Calculated properties

orthorhombic Ra4TeSe3 (Pmmm) / r²SCAN+rVV10 / electron density-of-states effective mass 0.90 m₀ / N_c at 300 K 2.1e+19 cm⁻³ / CB1–CB2 separation 0.00 eV / hole effective mass m_h* 0.82 m₀ / hole density-of-states effective mass 2.8 m₀ / effective density of states in the valence band at 300 K 1.2e+20 cm⁻³
cubic ScMnZn4 (F-43m) / DFT-r2SCAN / formation enthalpy -0.25 eV/atom
orthorhombic Rb2AuCl (Cmcm), +2.4% uniaxial strain along [010], other dimensions held / PET-OMAD-S (machine-learned potential) / minimum optical phonon frequency ω_min at the Γ point (imaginary modes negative) 20.76 cm⁻¹
Z-phase TaCrN (P4/nmm) / DFT-PBEsol (remark: without LO-TO splitting) / highest Γ-point phonon frequency 592 cm⁻¹